DFT results

Compound; Symmetry; Theory; Optical absorption per unit volume of a small spherical particle in water between 400 and 700 nm [μm²/μm³]; Optical absorption per unit volume of a small spherical particle in water between 700 and 1350 nm [μm²/μm³]
Ti4C2P; Cmcm; DFT (r2SCAN); 13; 5.9